Task: estimate the r2SCAN+rVV10 result for C18H34N4O10U in P-1.
Answer: main component Vzz of the EFG tensor at U 105 ×10²¹ V/m² and quadrupole asymmetry parameter for uranium 0.36

Task: estimate the r2SCAN + spin-orbit coupling result for RuFeS2 in P-4m2.
Answer: magnetocrystalline anisotropy energy per unit volume -0.77 MJ/m³ and magnetocrystalline anisotropy energy -0.34 meV per magnetic atom

Q: What does r2SCAN+U give for MoInBa2O6 in I4/mmm?
A: The hull distance is 0.0 meV atom⁻¹ and the calculated density is 6.82 g cm⁻³.

Task: estimate the r2SCAN result for Pt2IrNi8 in P-1.
Answer: magnitude of ms(Ni) with SOC 0.86 μ_B, magnitude of ms(Ir) with SOC 0.71 μ_B, magnitude of ms(Pt) with SOC 0.39 μ_B and total spin moment M_spin with spin–orbit coupling (SOC) 7.76 μB per formula unit

Task: estimate the HSE06 result for TaCsTeO6 in P312.
Answer: calculated Eg (direct) 3.85 eV, calculated E_gap with SO coupling 3.84 eV and calculated direct gap Eg,dir with spin-orbit coupling included 3.84 eV

Task: estimate the r2SCAN+U result for Pb2ZnCoO6 in R3.
Answer: bare plasma frequency ωpl 0.49 eV, rms electron group velocity at EF 1.98 ×10⁵ m/s, bulk resistivity × electron mean free path 646 ×10⁻¹⁶ Ω m², lowest plasma frequency ωp 0.46 eV, maximum plasma frequency 0.50 eV and product of resistivity and electron mean free path along the most favourable axis 605 ×10⁻¹⁶ Ω m²

Task: estimate the r2SCAN result for ordered YPt2Sn0.5Si1.5 in P-4m2.
Answer: density of states at the Fermi energy 0.51 per eV per atom

Q: What does r2SCAN+rVV10 give for SnInTe in R-3m?
A: The Pugh ratio (K/G) is 1.83, the longitudinal sound velocity is 2.91 km/s, the transverse elastic wave velocity vt is 1.64 km/s, the average elastic wave velocity vm is 1.82 km/s, the Debye temperature TD is 164 K and the κ_min is 0.32 W/m·K.

Task: estimate the r2SCAN result for CuGe2P3 in Cc (at 300 K).
Answer: intragrain lattice thermal conductivity along a for a grain size of 100 nm 12 W/m·K, lattice thermal conductivity κL of an individual 100 nm crystallite along the b axis 11 W/m·K and phonon thermal conductivity in the c direction inside one 100 nm grain 12 W/m·K

Q: What does strained cells' levels (r2SCAN, without spin-orbit coupling) give for ordered Sr0.5Ca0.5P in P-62m?
A: The conduction-band deformation potential is 3.6 eV.

Task: estimate the r2SCAN+rVV10 result for the (0001) surface of ordered W0.5Mo0.5S2 in P-6m2 (outermost layer S, subsurface Mo, from the bulk band edges).
Answer: surface ionization potential (IP) 5.39 eV

Q: What does r2SCAN give for AlHf4N3 in P63/mmc?
A: The density of states at the Fermi energy is 0.23 per eV per atom.